First-principles data

Q: What does r2SCAN give for Y3AsS in P21/m?
A: The volume of the conventional unit cell is 252.9 Å³ and the number of atoms in the cell is 10.

Q: What does SevenNet-0 (machine-learned potential) give for Co5W in Pm?
A: The unit-cell volume is 69.38 Å³, the number of formula units Z is 1 and the volume per atom is 11.56 Å³.

Q: What does r2SCAN give for Ta6Hf2SiGe3 in C2?
A: The cell volume is 409.7 Å³ and the number of formula units Z is 2.

Task: estimate the MS0 result for HfZrO4 in I41/a.
Answer: unit cell volume (24 atoms) 268.7 Å³

Q: What does PBEsol give for Sr2UMnO6 in Fm-3m?
A: The unit cell volume (40 atoms) is 547.6 Å³.

Q: What does PBEsol give for Co4Ru2MoW in Amm2?
A: The unit cell volume is 192.5 Å³ and the number of atoms in the cell is 16.

Q: What does r2SCAN give for Zr3Mg2As5 in C2/m?
A: The conventional cell volume (20 atoms) is 412.4 Å³ and the volume per atom is 20.62 Å³.

Task: estimate the PBEsol result for Ni3Mo in P63/mmc.
Answer: unit-cell volume (8 atoms) 91.77 Å³

Q: What does HSE12 give for HfRh2Ga in I4/mmm?
A: The volume of the unit cell (8 atoms) is 121.9 Å³ and the volume per atom is 15.24 Å³.

Task: estimate the r2SCAN+D3(BJ) result for PtHf2S3Se3 in Cm.
Answer: unit cell volume (Z = 2) 401.1 Å³ and volume per atom 22.28 Å³

Task: estimate the r2SCAN result for Y6N7 in P4/mmm.
Answer: unit cell volume 185.2 Å³, number of formula units Z 1 and volume per atom 14.25 Å³

Q: What does r2SCAN give for cubic Cu3N?
A: The cell volume is 54.24 Å³, the number of formula units Z is 1 and the volume per atom is 13.56 Å³.